Computed values

intermetallic RhPd₃Cu₂ (P4/mmm, tetragonal) was studied in r2SCAN, where its free-carrier plasma energy without interband screening equals 5.93 eV, its minimum Drude plasma frequency over polarization directions equals 5.36 eV, its Q_LSP (−ε′/ε″) at 633 nm equals 0.69, its absorptance averaged over the solar spectrum in the opaque limit equals 28 %, its visible light transmission (VLT) through a 10 nm film equals 22 % and its hyperbolic window width equals 0.00 eV.
Zn₃V₂O₈ (zinc orthovanadate) (P1̄, triclinic) was studied in PBE0, where its frequency of the lowest Γ-point optical mode (negative values denote imaginary frequencies) equals 72.91 cm^-1.
Within r2SCAN, the rhodium palladium germanide RhPdGe (Pnma, orthorhombic) is found to have an elastic constant C44 of 42.8 GPa, an elastic constant C55 of 51.3 GPa and an elastic constant C66 of 81.8 GPa.
Na₂Cr₂O₇ (sodium dichromate) (C2/m, monoclinic) was studied in r2SCAN, where its ΔHf equals -1.89 eV atom⁻¹. Measurements on Na2Cr2O7 (P-1) find a formation enthalpy of -1978.6 kJ/mol (298 K).
Within r2SCAN, intermetallic Ni₈Pd₆Cu (P1̄, triclinic) is found to have an average Bader volume of Ni of 11.0 Å³, an average Bader volume of Pd of 14.9 Å³ and an average Bader volume of Cu of 11.2 Å³.
K₂S₅ (potassium pentasulfide) (P2₁2₁2₁, orthorhombic) was studied in r2SCAN+rVV10 and r2SCAN, where its elastic constant C44 equals 8.7 GPa, its elastic constant C55 equals 8.7 GPa and its elastic constant C66 equals 9.1 GPa.
Within r2SCAN, the yttrium indium gallium phosphide Y₆In₂GaP₃ (C2/m, monoclinic) (+1% biaxial strain in the (010) plane, other dimensions held) (remark: without LO-TO splitting) is found to have a top zone-centre optical mode of 302 cm^-1.
Within r2SCAN, the potassium chromium fluoride K₂CrF₈ (C2/m, monoclinic) is found to have a ⟨μ_spin(Cr)⟩ including induced moments of 2 μ_B.
the lanthanum gallium selenide LaGaSe₂ (Cm, monoclinic) was studied in r2SCAN (remark: signs depend on the cell's orientation), where its second harmonic generation (SHG) coefficient d33 equals -54.1 pm/V, its second harmonic generation (SHG) coefficient d32 equals 44.9 pm/V, its second harmonic generation (SHG) coefficient d31 equals 24.9 pm/V, its second harmonic generation (SHG) coefficient d12 equals 9.11 pm/V, its second harmonic generation (SHG) coefficient d11 equals 6.30 pm/V and its second harmonic generation (SHG) coefficient d13 equals 4.71 pm/V.
Within r2SCAN, Ba3Mo2O9 (R-3c) is found to have an electronic contribution to the dielectric constant of 4.13, an ionic contribution to the dielectric constant of 13.5, a refractive index n of 2.03, an optical birefringence of 0.015, a sub-bandgap reflectance of 0.116 and an αel of 25.2 Å³ per formula unit.
ErAl₃(BO₃)₄ (erbium aluminum borate) (R32, rhombohedral) was studied in r2SCAN, where its powder SHG coefficient equals 1.20 pm/V, its maximum second-order NLO coefficient d for co-polarized fundamental and SH waves equals 1.73 pm/V and its Miller δ equals 0.134 pm/V.
Within r2SCAN, intermetallic SrRh₃Ga₂ (P6/mmm, hexagonal) is found to have a CIELAB lightness L* of 82, a CIE a* of -4, a CIELAB yellow-blue coordinate b* of 6 and a C* (CIELAB color) of 7.
Within PBEsol+D4, CuLiAuPSe₄ (I4̄, tetragonal) (remark: doubtful: the cell and its end members may not have kept one structure) is found to have an alloy formation enthalpy from the I4̄2m parent compounds AuCu₂PSe₄ and AuLi₂PSe₄ of 1.749 meV per atom.
Within r2SCAN, PtF₄ (platinum tetrafluoride) (Fdd2, orthorhombic) (at 300 K) is found to have a 50% thermal conductivity accumulation frequency of 38 cm^-1 and a 90% thermal conductivity accumulation frequency of 113 cm^-1.
Within r2SCAN, the radium gadolinium niobium oxide Ra₂GdNbO₆ (Fm3̄m, cubic) is found to have a distance to the convex hull of 0.0 meV per atom, an atomization energy per atom of 6.33 eV atom⁻¹, a mass per unit volume of 8.34 g/cm3 and a formation energy with SOC of -3.284 eV atom⁻¹.
the sodium protactinium bromide NaPaBr₄ (C2/m, monoclinic) was studied in r2SCAN+rVV10, where its in-plane hole effective mass equals 3.0 m_e, its valence-band density-of-states effective mass equals 8.9 m_e, its Nv at 300 K equals 6.7e+20 per cm³ and its separation of the two highest valence bands in the VBM spin channel equals 0.00 eV.
Within r2SCAN, Cs2Ca2P6O18·2H2O (P21/c) is found to have a G of 15.6 GPa, a Young modulus of 40.3 GPa, a Poisson's coefficient ν of 0.29, a mass per unit volume of 2.88 g/cm3, a bulk modulus under hydrostatic loading of 31.8 GPa and a universal elastic anisotropy (AU) of 0.30.
Within r2SCAN with spin–orbit coupling, p-type transport in strontium lanthanum tantalum oxide Sr₂LaTa₃O₁₁ (Immm, orthorhombic) is found to have a (PF/τ)_max (300 K) of 9.4 ×10¹⁰ W/(m K² s), a (PF/τ)_max (600 K) of 18 ×10¹⁰ W/(m K² s) and a (PF/τ)_max (900 K) of 27 ×10¹⁰ W/(m K² s).
a-Si–Y–Al–O (19.2 at.% Si, 10.8 at.% Y, 6.1 at.% Al and 63.8 at.% O) was studied in r2SCAN+rVV10 (remark: a learned potential made the glass), where its Cahill minimum lattice thermal conductivity at 300 K equals 1.1 W m-1 K-1, its high-temperature minimum thermal conductivity (Cahill model) equals 1.2 W m-1 K-1, its longitudinal sound velocity equals 5.94 km/s and its transverse sound velocity equals 3.26 km/s.
Within r2SCAN+rVV10, TiO₂ (112) [I4₁/amd] on orthorhombic La₃TaO₇ (100) is found to have a work of separation W_sep of 0.462 J m⁻², a minimum interfacial distance of 2.70 Å and an interfacial dipole of 2.05 eV.
Within r2SCAN+U, the francium gadolinium tungsten oxide FrGdW₂O₈ (C2/c, monoclinic) is found to have a distance to the convex hull of 9 meV per atom and a mass per unit volume of 8.55 g/cm3.
AgBF₄ (silver tetrafluoroborate) (Cmcm, orthorhombic) was studied in HSE06, where its ΔHf equals -2.48 eV atom⁻¹.
α-GeTe (R3m) was studied in r2SCAN+rVV10, where its gravimetric heat capacity at constant volume (298 K) equals 0.243 J/g·K.
Within r2SCAN, the lanthanum yttrium silicide LaYSi (I4/mmm, tetragonal) is found to have an ε2^inter(0.5 eV) of 19, an ε2^inter(0.75 eV) of 19, an ε2^inter(1 eV) of 21, an ε2^inter(1.25 eV) of 20, an ε2^inter(1.5 eV) of 22 and an ε2^inter(2 eV) of 17.